| Compound | Space group | Method | Constant-pressure heat capacity at room temperature from a machine-learning potential [J/(mol K)] |
|---|---|---|---|
| Li2Ni5ZnAl2 | R3m | PET-OMat, quasi-harmonic to first order, at constant pressure (on a structure that the potential relaxed and DFT didn't) | 222 |
| MgCoNi2B2 | P6222 | a learned potential, quasi-harmonic to first order, at constant pressure, on a structure that the potential relaxed and DFT didn't | 121.8 |
| LaPdSn | Imm2 | a learned potential, quasi-harmonic to first order, at constant pressure, on a structure that the potential relaxed and DFT didn't | 74.1 |
| TcSb | P63/mmc | PET-OMAD, quasi-harmonic to first order, at constant pressure (on a structure that the potential relaxed and DFT didn't) | 47.8 |